Within r²SCAN + spin-orbit coupling, MnCoTe₂ (P-4m2) is found to have an orbital moment of Co with magnetisation in the [0 1 −0.62] direction of 0.087 μB and an orbital moment of Mn with magnetisation in the [0 1 −0.62] direction of 0.046 μB. Fe₄Ca₃P₄ (I-43m) was studied in r²SCAN + spin-orbit coupling, where its orbital magnetic moment of iron with spins along the a axis equals 0.044 μB. Within r²SCAN + spin-orbit coupling, Cu₈Fe (I4/mmm) is found to have an orbital magnetic moment of iron with spins along the a axis of 0.050 μB. Within r²SCAN + spin-orbit coupling, Co₄Mn₃Cr (I4/mmm) is found to have a cobalt orbital moment m_orb for S ∥ c of 0.050 μB.